DFT results

[r2SCAN] Ag2AlGaS4 (No. 82): unit cell volume = 341.9 Å³, number of atoms in the cell = 16, volume per atom = 21.37 Å³
[r2SCAN] CrH6MgNa2 (No. 123): unit cell volume (10 atoms) = 105.8 Å³, volume per atom = 10.58 Å³
[r²SCAN+D3(BJ)-ATM] C14H10P2 (No. 14): unit cell volume (Z = 2) = 583.2 Å³
[SevenNet-0 (machine-learned potential)] HfN2W2Zr (No. 99) (remark: doubtful: it relaxed to a cell whose proportions differ from the given one's by over 8%): unit cell volume (6 atoms) = 83.64 Å³
[PBEsol] HLaS (No. 194): unit cell volume (6 atoms) = 103.9 Å³
[HSE06] Cd4SSeTe3Zn (No. 8): unit cell volume (20 atoms) = 609.1 Å³
[r2SCAN] SiTi8 (No. 29): cell volume V = 1207 Å³, number of atoms in the cell = 72
[BLYP] AuIRb2 (No. 166): cell volume (hexagonal axes, 12 atoms) = 633.0 Å³
[MACE-MPA-0+D3(BJ) (machine-learned potential)] La2Hf2O7 (LHO) (No. 12): volume of the unit cell = 396.0 Å³, number of formula units Z = 2, volume per atom = 18.00 Å³
[r2SCAN] Al4CaY (No. 216): unit cell volume (Z = 4) = 492.7 Å³, volume per atom = 20.53 Å³
[LDA] ordered Hg0.5Zn0.5S (No. 187): unit-cell volume = 86.34 Å³, number of atoms in the cell = 4
[PBEsol] CaI6Li2Mg (No. 146): volume of the unit cell (hexagonal axes, Z = 3) = 968.3 Å³
[optB88-vdW] Nb2SeS2 (C2221): unit cell volume = 774.4 Å³, number of atoms in the cell = 40
[HSE06+D3] Cu2CdGeO4 (P2/m): cell volume V = 96.00 Å³, number of formula units Z = 1, volume per atom = 12.00 Å³
[SevenNet-l3i5 (machine-learned potential)] Al2CoNi (No. 123): cell volume = 47.64 Å³, number of formula units Z = 1, volume per atom = 11.91 Å³
[r²SCAN+rVV10] Ga3IrSe3 (No. 8): volume of the conventional unit cell (Z = 2) = 284.1 Å³, volume per atom = 20.29 Å³
[r²SCAN+U] RbAgTiF7 (P21): unit-cell volume = 313.4 Å³, number of formula units Z = 2, volume per atom = 15.67 Å³
[MACE-MPA-0 (machine-learned potential)] Au3Mg2W (No. 123): volume of the conventional unit cell = 102.4 Å³, number of formula units Z = 1
[LDA] S6SeZn7 (No. 44): unit cell volume = 535.4 Å³, number of atoms in the cell = 28
[optB88-vdW] ordered Al0.75Ga0.25P (No. 215): conventional cell volume = 166.9 Å³, number of atoms in the cell = 8, volume per atom = 20.87 Å³
[PBE] TaW (P4/mmm): unit cell volume (2 atoms) = 34.69 Å³, volume per atom = 17.35 Å³
[LDA] SSb2Te2 (No. 12): unit cell volume (Z = 2) = 284.7 Å³
[r2SCAN] Co3Ni3PtW (No. 115): unit cell volume (Z = 1) = 94.90 Å³
[LDA] LiScPd2 (P4/mmm): cell volume V = 58.17 Å³, number of atoms in the cell = 4, volume per atom = 14.54 Å³
[r²SCAN+U] CaFe2O4 (monocalcium ferrite) (No. 15): volume of the conventional unit cell = 343.0 Å³, number of formula units Z = 4
[r²SCAN+rVV10] AgBa2 (No. 166): unit cell volume (hexagonal axes, 9 atoms) = 445.9 Å³, volume per atom = 49.55 Å³
[r2SCAN] Ga2InIr2 (No. 127): conventional cell volume = 159.3 Å³, number of formula units Z = 2
[r2SCAN] AlN4Sc2Y (No. 160): unit cell volume (hexagonal axes) = 273.4 Å³, number of formula units Z = 3
[PBEsol] GaInPt4Sn6Sr4 (No. 1): volume of the conventional unit cell (16 atoms) = 381.5 Å³, volume per atom = 23.84 Å³
[OFR2] CaGeAs2 (I-42d): cell volume = 397.4 Å³, number of formula units Z = 4, volume per atom = 24.84 Å³
[SCAN+rVV10] AlGaSSeTe (No. 1): volume of the unit cell (10 atoms) = 259.3 Å³, volume per atom = 25.93 Å³
[r²SCAN+D3(BJ)] Zr2Pt3Se10 (C2/m): unit cell volume (Z = 2) = 698.2 Å³